crystal & space group & method & share of sunlight that a flat surface absorbs [%] & plasmonic quality −ε1/ε2 at 250 nm & reflectance at 250 nm [%] & transmittance of daylight through a film 10 nm thick [%] \\
\hline
titanium aluminum silicide (Ti₂AlSi₃) & No. 38 & r2SCAN meta-GGA & 47 & 0.00 & 54 & 21 \\